{"compound": "Fe2Co", "space_group": "Cmmm", "method": "DFT (r2SCAN)", "3d orbital population per Fe atom (occupied states)": 6.7, "EF-referenced center of mass of the occupied Fe 3d partial DOS [eV]": -2.74, "3d orbital population per Co atom (occupied states)": 7.8, "EF-referenced center of mass of the occupied Co 3d partial DOS [eV]": -2.64}
{"compound": "Y4Mg5Sn6", "space_group": "Cmc21", "method": "DFT (r2SCAN)", "plasma energy [eV]": 1.02, "root-mean-square Fermi velocity [×10⁵ m/s]": 3.30, "ρλ [×10⁻¹⁶ Ω m²]": 169, "lowest plasma frequency ωp [eV]": 0.78, "maximum plasma energy ħω_p [eV]": 1.16, "resistivity–mean free path product along the best axis [×10⁻¹⁶ Ω m²]": 135}
{"compound": "C54 RuAl2", "system": "biaxially strained by +2% in the (001) plane, cell otherwise fixed", "method": "DFT (PBEsol)", "remark": "doubtful: the gap is so narrow that the bands may be crossed or inverted", "theoretical Eg (direct) [eV]": 1.162}
{"compound": "hexagonal dysprosia", "method": "DFT (r2SCAN)", "Dy-projected mean phonon frequency [1/cm]": 143, "O-projected mean phonon frequency [1/cm]": 409}
{"compound": "BiInSe3", "space_group": "R3m, #160", "system": "electrons as charge carriers", "method": "HSE06 + SOC", "Seebeck coefficient (1e+18 cm⁻³ doping, 900 K) [uV/K]": -304, "Seebeck coefficient (1e+19 cm⁻³ doping, 900 K) [uV/K]": -306, "Seebeck coefficient (1e+20 cm⁻³ doping, 900 K) [uV/K]": -163}
{"compound": "Hf2PtP", "space_group": "P2_1/m, #11", "method": "DFT (r2SCAN)", "elastic modulus c46 [GPa]": 15.2}
{"compound": "CaPbTi2O6", "space_group": "Amm2", "method": "hybrid DFT (HSE06)", "theoretical Eg [eV]": 3.71}
{"compound": "wurtzite aluminum nitride", "space_group": "P6_3mc, #186", "system": "Au_Al", "method": "hybrid DFT (HSE06)", "(0/+) charge transition level above the VBM [eV]": 1.18, "(0/+) charge transition level below the CBM [eV]": 4.42, "(-/0) charge transition level above the VBM [eV]": 1.96, "(-/0) charge transition level below the CBM [eV]": 3.64, "(2-/-) charge transition level above the VBM [eV]": 2.79, "(2-/-) charge transition level below the CBM [eV]": 2.81}
{"compound": "K2Tc3S6", "space_group": "C2/c", "method": "hybrid DFT (HSE06)", "theoretical minimum direct energy gap [eV]": 1.77, "theoretical band gap including spin-orbit coupling [eV]": 1.76}
{"compound": "BaCrS3", "space_group": "Pnma", "method": "DFT (r2SCAN)", "elastic modulus c11 [GPa]": 80.2, "elastic modulus c12 [GPa]": 23.1, "elastic modulus c13 [GPa]": 40.1, "elastic modulus c22 [GPa]": 80.8, "elastic modulus c23 [GPa]": 37.4, "elastic modulus c33 [GPa]": 79.5}
{"compound": "Li2WO4 (lithium tungstate)", "space_group": "Fd-3m, #227", "method": "hybrid DFT (HSE06)", "theoretical Eg [eV]": 6.26, "experiment": "Li2WO4 (R-3): optical gap 3.5 eV (indirect-transition Tauc fit, Kubelka-Munk Tauc plot)"}
{"compound": "2H-WSe2", "space_group": "P63/mmc", "system": "Ag on W's site", "method": "hybrid DFT (HSE06)", "(0/+) charge transition level above the VBM [eV]": 0.21, "(0/+) charge transition level below the CBM [eV]": 1.31, "(-/0) charge transition level above the VBM [eV]": 0.69, "(-/0) charge transition level below the CBM [eV]": 0.83, "(2-/-) charge transition level above the VBM [eV]": 1.25, "(2-/-) charge transition level below the CBM [eV]": 0.27}